| Crystal | Symmetry | Theory | Result |
|---|---|---|---|
| YHfN2 | R-3m | PBEsol | lowest optical phonon frequency at Γ (imaginary shown as negative) 141.5 1/cm |
| Cd₂Mg₄Te₃S₃ | #1 | PBEsol | lowest optical phonon frequency at Γ (imaginary shown as negative) 37.17 1/cm; ⟨ε∞⟩ 5.761; directionally averaged long-wavelength refractive index 2.400 |